DFT results

ordered Cd₀.₅Zn₀.₅S [#156]
functional: WC
conventional cell volume: 88.83 Å³
number of atoms in the cell: 4

Ta₃Ni₄ [#148]
functional: PET-OMat-S (machine-learned potential)
conventional cell volume (hexagonal axes, 42 atoms): 586.6 Å³

Ti₄NbN₄ [#8]
functional: r2SCAN
conventional cell volume: 192.2 Å³
number of formula units Z: 2

Zr₄VC₄ [#87]
functional: PBEsol
conventional cell volume: 238.3 Å³
number of formula units Z: 2
volume per atom: 13.24 Å³

Sn3Ge5 [P3m1]
functional: PBE
conventional cell volume (8 atoms): 227.6 Å³

Ca2Cu3Zn8Al6 [P-1]
functional: r2SCAN
conventional cell volume: 297.7 Å³
number of atoms in the cell: 19

PbSnSTe [R3m]
functional: PET-OMat-S (machine-learned potential)
conventional cell volume (hexagonal axes): 359.8 Å³
number of atoms in the cell: 12

monoclinic LaNbO₄
functional: r2SCAN
conventional cell volume (24 atoms): 335.0 Å³